First-principles data

Task: estimate the PBEsol+DMFT result for MgTiRuIr (F-43m) (+1% biaxial strain in the (111) plane).
Answer: Sommerfeld coefficient 7.260 mJ/(mol K²)

Task: estimate the PBEsol+DMFT result for the (010) surface plane of ordered W₀.₅Mo₀.₅Ge₂ (Cmmm, orthorhombic) (slab thickness = 4.1 Å).
Answer: Sommerfeld coefficient 10.842 mJ/(mol K²)

Task: estimate the r²SCAN+DMFT at 600 K with a fixed double counting result for Y₁₂Co₆Te (Im3̄, cubic).
Answer: minimum of the magnetic-ion character at the VBM and at the CBM (DMFT, 0 if gapless or if the gap is set by a wide band) 0.00 % and electronic heat capacity coefficient by DMFT 36 mJ/(mol K²)

Q: What does r²SCAN+U give for RbMnF₄ (P2₁/c, monoclinic)?
A: The phonon entropy at 50 K is 20.4 J/(mol K), the phonon entropy at 100 K is 58.8 J/(mol K), the phonon entropy at 200 K is 124.8 J/(mol K), the phonon entropy at 298 K is 172.8 J/(mol K), the phonon entropy at 600 K is 268.8 J/(mol K) and the phonon entropy at 1000 K is 343.2 J/(mol K).

Q: What does r²SCAN, quasi-harmonic to first order, at constant pressure, with the electrons' part, if any give for BaV₃O₈ (P2₁/m, monoclinic)?
A: The r2SCAN isobaric heat capacity at 300 K is 224 J/(mol K).

Task: estimate the PBEsol+DMFT result for HfNi5 (F-43m).
Answer: Sommerfeld coefficient 30.954 mJ/(mol K²)

Task: estimate the DFT (r2SCAN) result for Y2Pd9Sn (P4/mmm).
Answer: E above hull 5 meV atom⁻¹, atomization energy per atom 4.78 eV per atom, density of states at the Fermi energy 0.33 per eV per atom, bare linear specific-heat coefficient γb 9.5 mJ/(mol K²), ρ 10.34 g/cm3 and DFT+SOC formation energy -0.745 eV per atom

Q: What does DFT (r2SCAN) give for HfNbMn (Imma, orthorhombic)?
A: The E above hull is 50 meV atom⁻¹, the atomization energy per atom is 5.39 eV per atom, the density of states at the Fermi energy is 0.60 per eV per atom, the bare linear specific-heat coefficient γb is 4.26 mJ/(mol K²), the ρ is 10.16 g/cm3 and the DFT+SOC formation energy is -0.048 eV per atom.

Task: estimate the DFT (r2SCAN) result for SrPd₂In₅ (Immm, orthorhombic).
Answer: E above hull 23 meV atom⁻¹, atomization energy per atom 3.31 eV per atom, density of states at the Fermi energy 0.28 per eV per atom, bare linear specific-heat coefficient γb 5.36 mJ/(mol K²) and ρ 7.68 g/cm3

Task: estimate the DFT (r2SCAN) result for Y₂Mg₃Ga₄ (Cmce, orthorhombic).
Answer: E above hull 113 meV atom⁻¹, atomization energy per atom 3.15 eV per atom, density of states at the Fermi energy 0.43 per eV per atom, bare linear specific-heat coefficient γb 9.09 mJ/(mol K²) and ρ 4.68 g/cm3

Task: estimate the DFT (r2SCAN) result for Na2ZrOsO6 (Fm-3m).
Answer: E above hull 36 meV atom⁻¹, atomization energy per atom 5.46 eV per atom, density of states at the Fermi energy 0.30 per eV per atom, bare linear specific-heat coefficient γb 7.0 mJ/(mol K²), ρ 5.66 g/cm3 and DFT+SOC formation energy -2.163 eV per atom

Q: What does DFT (r2SCAN) give for Ba₄RhO (Cmcm, orthorhombic)?
A: The E above hull is 106 meV atom⁻¹, the atomization energy per atom is 3.70 eV per atom, the density of states at the Fermi energy is 0.50 per eV per atom, the bare linear specific-heat coefficient γb is 7.02 mJ/(mol K²) and the ρ is 4.80 g/cm3.

Experimentally, YPt2Al3 (YPt2Al3 type, Cmmm) has a density of 8.93 g/cm³ (single crystal, X-ray density, single-crystal XRD).
Task: estimate the DFT (r2SCAN) result for YPt2Al3 (P6/mmm).
Answer: E above hull 22 meV atom⁻¹, atomization energy per atom 5.49 eV per atom, density of states at the Fermi energy 0.33 per eV per atom, bare linear specific-heat coefficient γb 4.68 mJ/(mol K²), ρ 8.81 g/cm3 and DFT+SOC formation energy -1.103 eV per atom

Task: estimate the PET-OMAD-S (machine-learned potential) result for Rb₂Te₅ (C2/m, monoclinic).
Answer: softest optical mode frequency at q = 0 (negative if unstable) 51.46 1/cm, coefficient of linear expansion at 300 K averaged over the three principal axes 34.42 ppm/°C, heat-capacity-weighted average of the mode Grüneisen parameters at 300 K 1.659, Cp(300 K) 181.23 J/(mol K) and third-law entropy at 298.15 K 364.91 J/(mol K)

Task: estimate the PBEsol+DMFT result for WMo₂O₈ (P3̄m1, trigonal).
Answer: Sommerfeld coefficient 7.73 mJ/(mol K²)

Task: estimate the DFT (r2SCAN) result for NaTa3O8 (Ibam).
Answer: Cv (T = 50 K) 36 J/(mol K), Cv (T = 100 K) 96 J/(mol K), Cv (T = 200 K) 179 J/(mol K), Cv (T = 298 K) 223 J/(mol K), Cv (T = 600 K) 275 J/(mol K) and Cv (T = 1000 K) 289 J/(mol K)